First-principles data

rMS-RPBEl gives rhombohedral O3PbZr (space group #160) a unit cell volume (hexagonal axes) of 226.4 Å³ and a number of atoms in the cell of 15. GGA-PBEsol predicts that Sn2Ge4Te3S3 (space group Pm) has a unit cell volume of 301.3 Å³ and a number of atoms in the cell of 12. SevenNet-l3i5 (machine-learned potential) gives Ag2Cu3In (space group Cm) a unit cell volume of 187.4 Å³ and a number of atoms in the cell of 12. optPBE-vdW gives intermetallic Fe2AgIn3 (space group #123) a unit cell volume (Z = 1) of 108.4 Å³ and a volume per atom of 18.07 Å³. GGA-PBE predicts that RbGd2F7 (rubidium gadolinium fluoride) (space group #166) has a unit cell volume (hexagonal axes, Z = 3) of 519.6 Å³. HSEsol+SOC gives CaAg6Ge2 (calcium silver germanide) (space group #123) a unit cell volume (Z = 1) of 167.5 Å³. SCAN predicts that intermetallic TiNbAl (space group #194) has a unit cell volume (6 atoms) of 99.64 Å³ and a volume per atom of 16.61 Å³. r²SCAN+D3(BJ) predicts that AlBN2 (space group #25) has a unit cell volume of 186.1 Å³ and a number of formula units Z of 4. r²SCAN predicts that W2RuB2 (space group Immm) has a unit cell volume (Z = 2) of 111.4 Å³ and a volume per atom of 11.14 Å³. TPSS gives lonsdaleite (C) a unit cell volume of 22.84 Å³ and a number of atoms in the cell of 4. GGA-PBEsol gives intermetallic TiPdPt6 (space group #12) a unit cell volume (Z = 2) of 237.6 Å³. PET-OMat-S (machine-learned potential) gives intermetallic ScTi3 (space group #63) a unit cell volume (Z = 4) of 301.6 Å³. r²SCAN predicts that intermetallic Ru2CoNiAl4 (space group #99) has a unit cell volume of 99.64 Å³ and a number of formula units Z of 1. vdW-DF-cx gives Sb4Te5 (space group #164) a unit cell volume (9 atoms) of 280.1 Å³. GGA-PBEsol gives Al3AsGaN3 (space group #8) a unit cell volume of 210.3 Å³ and a number of atoms in the cell of 16. r²SCAN gives NaLaTe2 (sodium lanthanum telluride) (space group #160) a unit cell volume (hexagonal axes, 12 atoms) of 431.2 Å³.